Formula; Symmetry; Theory; Result
F6Hg3Po; P1; rev-vdW-DF2; cell volume (Z = 1) 203.9 Å³
CaCuO2; P4/mmm; DFT (LDA); "volume of the unit cell 44.62 Å³; number of atoms in the cell 4"